| compound | space group | functional | phonon energy at which the cumulative resistivity at 77 K reaches 50% of its total [meV] |
|---|---|---|---|
| cubic TaO | Pm3̄m | r2SCAN | 16 |
| hexagonal InPt₂Y | P6₃/mmc | r2SCAN | 10 |
| tetragonal SnAg₃ | I4/mmm | r2SCAN | 8.5 |
| D022 NbPd3 | I4/mmm | r2SCAN | 17 |
| tetragonal Ni₁₆La₇ | I4̄2m | r2SCAN | 9.2 |
| tetragonal PtBaGe₃ | I4mm | PBEsol + SOC | 12 |
| monoclinic Ti₄CN | P2₁/c | r2SCAN | 26 |